Simulation summary

| compound | symmetry | system | method | energy of formation [eV/atom] |
|---|---|---|---|---|
| monoclinic LiS8 | C2/m, no. 12 | - | DFT (LDA) | -0.45 |
| Pt2Ge5 | C2/c | - | DFT-r2SCAN | -0.18 |
| ZnAlSbTe | R3m | - | PET-OMat-S (machine-learned potential) | -0.31 |
| Ba2Pd6GaSb | R-3m | - | DFT-r2SCAN | -0.66 |
| rhombohedral Bi2CrAlO6 | R3, no. 146 | - | r2SCAN+rVV10 | -2.12 |
| cubic perovskite KMnF3 | Pm-3m, no. 221 | - | PBE+U | -3.06 |
| orthorhombic Ti2V3P5 | Cmcm, no. 63 | - | r2SCAN+rVV10 | -1.07 |
| Y2Mo1.5Mn0.5O7 | Fd-3m, no. 227 | disordered solid solution | r2SCAN+U | -2.96 |